Computed values

Compound & Space group & Case & Theory & Work function φ [eV] \\
\hline
IrMgNd4 & F-43m & (110)-oriented surface, Mg-terminated, with Ir, 5 Nd and Nd6Mg2Ir2 beneath & DFT-r2SCAN & 3.03 \\